When tetragonal InCuOTe [P4/nmm, No. 129] is calculated with DFT-PBEsol, the unit-cell volume is 142.4 Å³, the number of atoms in the cell is 8 and the volume per atom is 17.80 Å³.
We ran DFT-r2SCAN on tetragonal GaAgSiS$_4$ [I-4, No. 82] and found that its cell volume V is 301.4 Å³, its number of atoms in the cell is 14 and its volume per atom is 21.53 Å³.
We ran DFT-r2SCAN on BSb [F-43m] and found that its conventional cell volume is 144.6 Å³ and its number of atoms in the cell is 8.
When monoclinic PtCu$_2$Ir$_2$ [C2/m, No. 12] is calculated with DFT-r2SCAN, the volume of the unit cell (Z = 2) is 135.4 Å³.
When Sc2GaAl2N5 [R3m] is calculated with DFT-PBEsol, the unit-cell volume (hexagonal axes) is 364.4 Å³ and the number of atoms in the cell is 30.
When monoclinic Nb$_2$TaAsP$_2$ [Cm, No. 8] is calculated with DFT-PBE, the unit cell volume (Z = 4) is 396.2 Å³.
When Nb2WCo4Ag [Pmmm] is calculated with DFT-PBEsol, the conventional cell volume (Z = 1) is 105.3 Å³.
When Zn2SeTe [P3m1] is calculated with DFT-PBEsol, the unit cell volume is 100.6 Å³, the number of formula units Z is 1 and the volume per atom is 25.16 Å³.
We ran DFT (LDA) on MgBe3Te4 [P-43m] and found that its volume of the unit cell is 193.7 Å³ and its number of atoms in the cell is 8.
When monoclinic Hf$_7$Ge$_{16}$SiO$_{48}$ [P2, No. 3] is calculated with DFT-r2SCAN, the unit cell volume is 982.8 Å³ and the number of atoms in the cell is 72.
When tetragonal Cd$_4$Y [I4/m, No. 87] is calculated with r²SCAN+rVV10, the cell volume V (10 atoms) is 225.6 Å³.
When orthorhombic aluminium tantalate [Pnc2, No. 30] is calculated with DFT-PBEsol, the unit cell volume is 121.1 Å³, the number of formula units Z is 2 and the volume per atom is 10.10 Å³.
We ran MACE-MPA-0 (machine-learned potential) on orthorhombic iron digermanide [Fmmm, No. 69] and found that its unit-cell volume is 351.3 Å³ and its number of formula units Z is 8.
When monoclinic Sn$_2$Sb$_2$Se$_5$ [Cm, No. 8] is calculated with SevenNet-0 (machine-learned potential), the cell volume (18 atoms) is 535.7 Å³ and the volume per atom is 29.76 Å³.
We ran DFT-PBEsol on tetragonal Au$_4$Rb$_2$K$_4$BrCl [I-4m2, No. 119] and found that its unit cell volume is 722.6 Å³ and its number of formula units Z is 2.
We ran DFT (LDA) on NiAs-type titanium arsenide and found that its unit-cell volume (Z = 2) is 66.83 Å³.